Q: What does r²SCAN+rVV10 give for Tl2SiS3 in P-1?
A: The maximum phonon wavenumber is 590 1/cm, the maximum ω<sub>LO</sub>(Γ) is 590 1/cm, the DOS-weighted average phonon frequency ω<sub>av</sub> is 191 1/cm, the equivalent Debye temperature for the first phonon frequency moment is 366 K, the width of the largest phonon bandgap is 98 1/cm and the ZPE is 35.5 meV/atom.

Q: What does r²SCAN give for orthorhombic O<sub>3</sub>PtSr in Cmcm, no. 63?
A: The maximum phonon wavenumber is 651 1/cm, the maximum ω<sub>LO</sub>(Γ) is 651 1/cm, the DOS-weighted average phonon frequency ω<sub>av</sub> is 346 1/cm, the equivalent Debye temperature for the first phonon frequency moment is 663 K, the width of the largest phonon bandgap is 20 1/cm and the ZPE is 64.3 meV/atom.

Task: estimate the r²SCAN result for BaSr2In6O12 in P-6.
Answer: maximum phonon wavenumber 597 1/cm, maximum ω<sub>LO</sub>(Γ) 595 1/cm, DOS-weighted average phonon frequency ω<sub>av</sub> 291 1/cm, equivalent Debye temperature for the first phonon frequency moment 559 K, width of the largest phonon bandgap 0 1/cm and ZPE 54.2 meV/atom

Q: What does r²SCAN+rVV10 give for tetragonal AsOSbSr<sub>4</sub> in I4mm, no. 107?
A: The maximum phonon wavenumber is 424 1/cm, the maximum ω<sub>LO</sub>(Γ) is 369 1/cm, the DOS-weighted average phonon frequency ω<sub>av</sub> is 141 1/cm, the equivalent Debye temperature for the first phonon frequency moment is 271 K, the width of the largest phonon bandgap is 22 1/cm and the ZPE is 26.3 meV/atom.

Q: What does r²SCAN give for tetragonal Te<sub>4</sub>Ti<sub>5</sub> in I4/m, no. 87?
A: The maximum phonon wavenumber is 276 1/cm.

Task: estimate the r²SCAN result for rhombohedral CaO<sub>6</sub>P<sub>2</sub>Rb<sub>2</sub> in R-3m, no. 166.
Answer: maximum phonon wavenumber 1156 1/cm, maximum ω<sub>LO</sub>(Γ) 1156 1/cm, DOS-weighted average phonon frequency ω<sub>av</sub> 394 1/cm, equivalent Debye temperature for the first phonon frequency moment 756 K, width of the largest phonon bandgap 252 1/cm and ZPE 73.3 meV/atom

Task: estimate the r²SCAN result for Cu2HgGeTe2S2 in Fmm2 (remark: may be too low, without LO-TO splitting).
Answer: maximum phonon wavenumber 328 1/cm

Q: What does r²SCAN+rVV10 give for tetragonal IN<sub>3</sub>Rb<sub>2</sub> in P4/mbm, no. 127?
A: The maximum phonon wavenumber is 2129 1/cm, the maximum ω<sub>LO</sub>(Γ) is 2129 1/cm, the DOS-weighted average phonon frequency ω<sub>av</sub> is 342 1/cm, the equivalent Debye temperature for the first phonon frequency moment is 657 K, the width of the largest phonon bandgap is 741 1/cm and the ZPE is 63.7 meV/atom.

Task: estimate the r²SCAN+rVV10 result for CsTmCdTe3 in Cmcm.
Answer: maximum phonon wavenumber 177 1/cm, maximum ω<sub>LO</sub>(Γ) 177 1/cm, DOS-weighted average phonon frequency ω<sub>av</sub> 89 1/cm, equivalent Debye temperature for the first phonon frequency moment 171 K, width of the largest phonon bandgap 0 1/cm and ZPE 16.6 meV/atom

Task: estimate the r²SCAN+rVV10 result for monoclinic benzonitrile (C<sub>7</sub>H<sub>5</sub>N) in Pc, no. 7.
Answer: maximum phonon wavenumber 3278 1/cm, maximum ω<sub>LO</sub>(Γ) 3278 1/cm, DOS-weighted average phonon frequency ω<sub>av</sub> 1111 1/cm, equivalent Debye temperature for the first phonon frequency moment 2131 K, width of the largest phonon bandgap 967 1/cm and ZPE 206.6 meV/atom

Q: What does r²SCAN+U give for Cr2ZrTaO8 in Cmmm (remark: has imaginary modes; may be too low, without LO-TO splitting)?
A: The maximum phonon wavenumber is 816 1/cm.

Task: estimate the r²SCAN result for hambergite (BBe<sub>2</sub>HO<sub>4</sub>).
Answer: maximum phonon wavenumber 3600 1/cm, DOS-weighted average phonon frequency ω<sub>av</sub> 785 1/cm, equivalent Debye temperature for the first phonon frequency moment 1506 K, width of the largest phonon bandgap 2057 1/cm, ZPE 146.0 meV/atom and gravimetric heat capacity at constant volume (298 K) 1.02 kJ/(kg K)